First-principles data

PdNiSi<sub>2</sub> in Pmn2<sub>1</sub>
functional: DFT (r2SCAN)
λ: 0.320
mean free path l<sub>e</sub> of conduction electrons at 300 K: 10.00 nm

ZrWGe<sub>2</sub>Si<sub>2</sub> in C2/m
functional: DFT (r2SCAN)
λ: 0.389
mean free path l<sub>e</sub> of conduction electrons at 300 K: 8.842 nm

V<sub>3</sub>Ir in Fm-3m
functional: DFT (r2SCAN)
λ: 0.371
mean free path l<sub>e</sub> of conduction electrons at 300 K: 6.804 nm